DFT results

| crystal | space group | functional | result |
|---|---|---|---|
| MgSn(SO4)3 | No. 161 | r²SCAN | average atomic basin volume of magnesium from Bader analysis 4.6 Å3; average atomic basin volume of tin from Bader analysis 9.5 Å3; average atomic basin volume of sulfur from Bader analysis 3.4 Å3; average atomic basin volume of oxygen from Bader analysis 16.3 Å3 |
| Li3AmP2 | No. 164 | r²SCAN | average atomic basin volume of lithium from Bader analysis 3.5 Å3; average atomic basin volume of americium from Bader analysis 21.4 Å3; average atomic basin volume of phosphorus from Bader analysis 34.1 Å3 |